Within r²SCAN, tetragonal Hf4O5N2 (100) (#108) is found to have a surface energy of 2.2 J/m².
Mg2PdAg5 (Pbam) was studied in r²SCAN, where its plasma frequency equals 6.78 eV, its rms Fermi velocity equals 10.0 ×10⁵ m/s, its resistivity times mean free path equals 11.1 ×10⁻¹⁶ Ω m², its lowest plasma frequency equals 6.43 eV, its highest plasma frequency equals 7.11 eV and its resistivity times mean free path along best axis equals 10.5 ×10⁻¹⁶ Ω m².
Within r2SCAN+rVV10, Li (110) on Ti-terminated Ti2AlN (0001) is found to have a work of separation of 2.21 J/m², a work of adhesion (at most twice the metal's surface energy) of 1.10 J/m², a contact angle of 0 degrees and a spacing of 2.57 Å.
A Dy substitutional on Cd in tetragonal BeCd3Te4 (#121) (site 2a at 0 0 0) was studied in HSE (remark: 4f levels left out), where its transition level above valence band (+1/0) equals 2.05 eV and its transition level below conduction band (+1/0) equals 0.02 eV.
monoclinic Cu3Pd2 (#12) was studied in MACE-MPA-0 (machine-learned potential), where its energy of formation equals -0.1 eV per atom.
Within r²SCAN, tetragonal RuMg3Sc2 (#123) is found to have a width of hyperbolic range of 0.00 eV and a mean interband ε2 from 800 to 2500 nm of 40.
Within r²SCAN, monoclinic Yb(CH3ON)2(HCO2)3 (#5) is found to have a mean Bader basin volume (N) of 16.8 Å³, a mean Bader basin volume (H) of 4.6 Å³, a mean Bader basin volume (Yb) of 12.0 Å³, a mean Bader basin volume (C) of 6.3 Å³ and a mean Bader basin volume (O) of 15.4 Å³.
Sr4NiRuO8 (Cmmm) was studied in r2SCAN+U, where its mean Bader charge (Sr) equals 1.60 e, its mean Bader charge (Ni) equals 1.47 e, its mean Bader charge (Ru) equals 2.07 e and its mean Bader charge (O) equals -1.24 e.
Within r2SCAN+U, orthorhombic MoInO4 (#65) (at 600 K) is found to have a cubic forces at classical thermal displacements percent of harmonic of 20, a four phonon percent of heat carrying phonons scattering of 16 and a tunnelling percent of conductivity of 9.
tetragonal TiNaCs2OF5 (#107) was studied in r2SCAN shifted to the HSE06 gap, where its refractive index at long wavelengths equals 1.60, its electronic permittivity equals 2.55, its refractive index at 589 nm equals 1.61, its birefringence at long wavelengths equals 0.112, its birefringence at 589 nm equals 0.122 and its Abbe number equals 56.
rhombohedral PuK3Rb3Br8 (#166) was studied in r2SCAN+U, where its electrons per atom (filled shells, Pu 5f) equals 6.0, its band centre from the valence band top (filled shells, Pu 5f) equals -0.34 eV, its electrons per atom (filled shells, Br 4p) equals 5.7 and its band centre from the valence band top (filled shells, Br 4p) equals -4.94 eV.
Ta 4f7/2 core electrons in rhombohedral Nb7TaLi8O24 (#146) was studied in HSE, where its binding energy from the valence band top equals 22.26 eV.